Computed values

DFT (PBEsol) predicts that LiVPtHg (space group F4̄3m) has a cell volume V of 237.9 Å³ and a number of formula units Z of 4. r²SCAN+SOC gives Ti₂Ta₃Si₄ (space group P2₁/c) a cell volume V (18 atoms) of 280.2 Å³ and a volume per atom of 15.57 Å³. HSE06 hybrid DFT gives CsNaTl₂W₂O₈ (space group P3̄m1) a cell volume V of 273.4 Å³, a number of formula units Z of 1 and a volume per atom of 19.53 Å³. PET-OMat-S (machine-learned potential) gives Mn2Co3PtNi2 (space group Cmmm) a cell volume V (Z = 2) of 190.2 Å³.